DFT results

We ran the RPA on the volume (on r2SCAN's orbitals) on MgB$_{12}$H$_{9}$ (No. 12) and found that its volume by the RPA is 9.01 Å³ per atom.